Computed values

compound; symmetry; system; theory; calculated band gap [eV]
Bi6La3SbAs2; C2/m; +0.5% isotropic strain within the (010) plane; r²SCAN; 0.0
KNaV4O9·2H2O; C2/c; -; HSE06; 3.8
Al2S2Te; I41md; in the Ga2S2Te lattice; HSE06; 3.6
WSrS4; I41/a; in the CaWS4 lattice; PBE0+SOC; 2.6
Mg2Cd3ZnTe6; P-4m2; -; vdW-DF3-opt1; 1.2
TiCsP2O7; P21/c; -; HSE06; 3.1
RuRhPt4Al6; I4/mmm; -; HSE12; 0.0
HfLuH4; P4/mmm; -; r²SCAN; 0.0